Computed values

Q: What does r²SCAN give for intermetallic Ti6Pd5Sn (Cmmm, orthorhombic)?
A: The worst-axis resistivity scaling figure of merit ρ0 × λ is 14.0 ×10⁻¹⁶ Ω m².

Q: What does HSE06+D3 give for C6H5FN2 (P-1)?
A: The theoretical energy band gap is 4.67 eV.

Q: What does r²SCAN give for Mg4Zn2Ga5 (P2/m)?
A: The C44 is 25.9 GPa, the C55 is 24.5 GPa, the C66 is 27.0 GPa, the C15 is -3.7 GPa, the C25 is -0.7 GPa and the C35 is -2.1 GPa.

Task: estimate the HSE06 result for Ni6SbAs (P4/mmm, tetragonal).
Answer: theoretical energy band gap 0.00 eV